{"compound": "Cs4CdGa12Sb6P4", "space_group": "Cm", "method": "AMSET without the carriers' screening of phonons (r²SCAN's bands fitted to HSE06's, with spin-orbit coupling)", "S (AMSET, ne = 10¹⁹ cm⁻³, T = 900 K) [μV/K]": -453, "inverse electron lifetime due to polar phonons in the impurity-free crystal at 900 K [per ps]": 51.9}